- CsK2 (P6/mmm): DFT (r2SCAN) unit cell volume (Z = 1) 273.7 Å³, volume per atom 91.23 Å³
- Pb5Se2Te3 (R3m): DFT-PBE unit cell volume (hexagonal axes) 1305 Å³, number of formula units Z 3, volume per atom 43.51 Å³
- Cd3SSeTe (P3m1): DFT-PBE (remark: doubtful) unit cell volume 183.5 Å³, number of formula units Z 1
- Ta2Mo2CN (P2/m): DFT-PBEsol unit cell volume 76.44 Å³, number of formula units Z 1
- Ti2Se3Te (P3m1): DFT (LDA) unit cell volume 133.6 Å³, number of atoms in the cell 6, volume per atom 22.26 Å³
- Nb2S3 (R-3m): HSE06+D3 unit cell volume (hexagonal axes, 15 atoms) 249.9 Å³
- germanium telluride (GeTe) (P3m1): vdW-DF3-opt2 unit cell volume 60.62 Å³, number of atoms in the cell 2
- Rb3VTe4 (I-43m): PET-OMAD-S (machine-learned potential) unit cell volume 646.2 Å³, number of atoms in the cell 16, volume per atom 40.39 Å³
- Sc4FeAl3 (Im-3m): DFT (r2SCAN) unit cell volume (16 atoms) 298.6 Å³
- Zn2Hg2SSe2Te (Pmm2): DFT (r2SCAN) unit cell volume 211.2 Å³, number of formula units Z 1
- Hf3NiGe3 (C2/m): DFT (r2SCAN) unit cell volume 471.8 Å³, number of atoms in the cell 28
- SrGeCl6 (Fm-3m): hybrid DFT (HSE06) unit cell volume 1114 Å³, number of formula units Z 4
- MgCd (R-3m): DFT (LDA) unit cell volume (hexagonal axes) 122.1 Å³, number of atoms in the cell 6
- PbB2SnO6 (R-3): SevenNet-0 (machine-learned potential) unit cell volume (hexagonal axes) 374.4 Å³, number of formula units Z 3
- C15H13FN2O (P21): r²SCAN+rVV10 unit cell volume (Z = 2) 609.9 Å³
- Ti12Hf3In (Imm2): PET-OMat-S (machine-learned potential) unit cell volume (32 atoms) 596.1 Å³
- Ca3SiO (Imma): MACE-MPA-0+D3(BJ) (machine-learned potential) unit cell volume (Z = 4) 414.9 Å³
- Lu2AlSi2 (Immm): PET-OMat-S (machine-learned potential) unit cell volume (10 atoms) 192.5 Å³
- ordered Ge0.75Si0.25 (P2/m): PET-OMat-S (machine-learned potential) unit cell volume (8 atoms) 183.0 Å³
- B2NP (P-4m2): DFT-PBEsol unit cell volume (4 atoms) 34.77 Å³
- La2NiLiGe4 (Amm2): PET-OMat-S (machine-learned potential) unit cell volume (Z = 2) 321.7 Å³
- Sr2Ag8ZnHg (P-6m2): DFT (r2SCAN) unit cell volume 260.6 Å³, number of atoms in the cell 12
- Cr2GeVTe6 (R3): r²SCAN+rVV10 unit cell volume (hexagonal axes) 779.4 Å³, number of formula units Z 3
- PrGaSb2 (C2221): r²SCAN+rVV10 unit cell volume 430.1 Å³, number of formula units Z 4